Simulation summary

Calculations on ZrSi2O6 in C222 (at 5 GPa) with DFT (PBEsol) (remark: doubtful) yield a directionally averaged hole effective mass (harmonic mean) of 1.751 m_e. Calculations on BaBiSe2F in P4/nmm (under uniaxial strain of +0.5% in the [110] direction) with DFT (PBEsol) (remark: doubtful: two programs disagree under PBEsol) yield a directionally averaged hole effective mass (harmonic mean) of 0.320 m_e. Calculations on 2H-BaNiO3 in P63/mmc (-1% biaxial strain in the (0001) plane) with DFT (PBEsol) yield a directionally averaged hole effective mass (harmonic mean) of 1.875 m_e, a strain energy per atom of 2.156 meV/atom and a mean in-plane stress (negative in compression) of -2.358 GPa. With r2SCAN meta-GGA, we obtain for silver tantalate in C2/m (at 3 GPa) (remark: doubtful) a directionally averaged hole effective mass (harmonic mean) of 1.349 m_e. Calculations on Ag2ZnSiSe3S in P1 with DFT-LDA (remark: doubtful) yield a directionally averaged hole effective mass (harmonic mean) of 0.850 m_e. With DFT-LDA, we obtain for intermetallic KSrBi in F-43m (remark: doubtful) a directionally averaged hole effective mass (harmonic mean) of 0.954 m_e. Calculations on As4SO7 in P-1 with r2SCAN+D3(BJ) yield a directionally averaged hole effective mass (harmonic mean) of 1.663 m_e. With DFT (PBEsol), we obtain for tricalcium tungstate in C2/m (remark: doubtful) a directionally averaged hole effective mass (harmonic mean) of 4.352 m_e. With r2SCAN meta-GGA, we obtain for the yttrium scandium indium nitride YSc2InN4 in Cm a directionally averaged hole effective mass (harmonic mean) of 0.663 m_e, a Hill-averaged shear modulus GH of 120.5 GPa, a VRH Young's modulus of 297.9 GPa, a VRH Poisson's ratio of 0.236 and a longitudinal sound velocity vl (polycrystalline) of 7.779 km/s. Calculations on RbYSTe in R3m with DFT (PBEsol) yield a directionally averaged hole effective mass (harmonic mean) of 0.384 m_e, a Hill-averaged shear modulus GH of 22.84 GPa, a VRH Young's modulus of 56.94 GPa, a single-crystal elastic constant C11 of 71.03 GPa and a single-crystal elastic constant C12 of 20.09 GPa. With SCC-DFTB+LJ (tight binding), we obtain for C28H30O2S2 in P-1 (remark: doubtful) a directionally averaged hole effective mass (harmonic mean) of 8.960 m_e. With EV93, we obtain for GeAlSbSe in P3m1 (remark: doubtful) a directionally averaged hole effective mass (harmonic mean) of 0.227 m_e. Calculations on Pb3Hg2Se3Te2 in Cm with r2SCAN meta-GGA (remark: doubtful: this method may have relaxed the cell to another structure than the given one) yield a directionally averaged hole effective mass (harmonic mean) of 0.411 m_e. With r2SCAN meta-GGA, we obtain for YScGeO5 in C2/c a directionally averaged hole effective mass (harmonic mean) of 1.140 m_e and a highest Γ-point phonon frequency of the simulation cell of 810.0 cm^-1. Calculations on CaAl2Se3S in Ccc2 with DFT (PBEsol) yield a directionally averaged hole effective mass (harmonic mean) of 0.621 m_e, a Hill-averaged shear modulus GH of 20.11 GPa, a VRH Young's modulus of 51.42 GPa, a highest Γ-point phonon frequency of the simulation cell of 471.1 cm^-1, a formation energy referenced to the Cccm phases of CaAl2Se4 and CaAl2S4 of 7.878 meV/atom and a VRH Poisson's ratio of 0.278. With mBJ, we obtain for MgZnC in P4/nmm (1 + 1 superlattice) a directionally averaged hole effective mass (harmonic mean) of 0.348 m_e and a median photon energy of the optical transitions of 5.137 eV. Calculations on GaAlSe2 in P-6m2 (-3% biaxial strain in the (0001) plane, other dimensions held) with rev-vdW-DF2 yield a directionally averaged hole effective mass (harmonic mean) of 0.330 m_e, a median photon energy of the optical transitions of 4.745 eV, a strain energy per atom of 17.77 meV/atom and a mean in-plane stress (negative in compression) of -3.950 GPa. Calculations on MgCu2F12 in P-4m2 (at 2 GPa) with r2SCAN+rVV10 yield a directionally averaged hole effective mass (harmonic mean) of 1.744 m_e. Calculations on Ca4SbBr5 in C2/m (under uniaxial strain of +3% in the [010] direction) with DFT (PBEsol) yield a directionally averaged hole effective mass (harmonic mean) of 0.553 m_e, a strain energy per atom of 3.425 meV/atom and a stress along the uniaxial loading direction (positive for tension) of 1.125 GPa. Calculations on Sc4AlAs3Se3 in Pmm2 with DFT (PBEsol) (remark: doubtful) yield a directionally averaged hole effective mass (harmonic mean) of 1.503 m_e. With rev-vdW-DF2, we obtain for Pb2HgS2I2 in C2/m (remark: doubtful) a directionally averaged hole effective mass (harmonic mean) of 1.198 m_e. Calculations on the titanium tungsten oxide TiWO5 in Cm with GAM yield a directionally averaged hole effective mass (harmonic mean) of 2.386 m_e. Calculations on InSe3 in P1 with r2SCAN+D3(BJ) (remark: doubtful) yield a directionally averaged hole effective mass (harmonic mean) of 0.940 m_e. Calculations on Ga4AlP2As3 in R3m with DFT (PBEsol) yield a directionally averaged hole effective mass (harmonic mean) of 0.146 m_e, a Hill-averaged shear modulus GH of 45.70 GPa, a VRH Young's modulus of 114.2 GPa, a single-crystal elastic constant C11 of 145.2 GPa and a single-crystal elastic constant C12 of 45.77 GPa. With optPBE-vdW, we obtain for Cd2Mg5S4Se3 in R3m a directionally averaged hole effective mass (harmonic mean) of 0.487 m_e. Calculations on Ba3HfTi2O9 in Amm2 (-0.75% biaxial strain in the (010) plane) with DFT (PBEsol) yield a directionally averaged hole effective mass (harmonic mean) of 1.284 m_e, a strain energy per atom of 1.744 meV/atom and a mean in-plane stress (negative in compression) of -2.542 GPa. With HSE06+D3(BJ), we obtain for CI3F in Pnma (at 1.5 GPa) (remark: doubtful) a directionally averaged hole effective mass (harmonic mean) of 0.954 m_e. Calculations on the rubidium zinc arsenide RbZnAs in P-6m2 with DFT (PBEsol) (remark: doubtful: the gap is so narrow that the bands may be inverted) yield a directionally averaged hole effective mass (harmonic mean) of 0.152 m_e. With DFT (PBEsol), we obtain for SrPtSb2O6 in R3 (remark: doubtful) a directionally averaged hole effective mass (harmonic mean) of 2.221 m_e. With DFT (PBEsol), we obtain for GaAl4As2Sb3 in I-4m2 a directionally averaged hole effective mass (harmonic mean) of 0.164 m_e, a Hill-averaged shear modulus GH of 32.09 GPa, a VRH Young's modulus of 81.53 GPa, a single-crystal elastic constant C11 of 108.1 GPa and a single-crystal elastic constant C12 of 25.05 GPa. With rVV10, we obtain for a sheet of Ga4SeS3 in C2/m (1 layer) (remark: doubtful) a directionally averaged hole effective mass (harmonic mean) of 3.070 m_e. Calculations on GeMg3O4 in R-3m with vdW-DF-C09 (remark: doubtful) yield a directionally averaged hole effective mass (harmonic mean) of 2.908 m_e.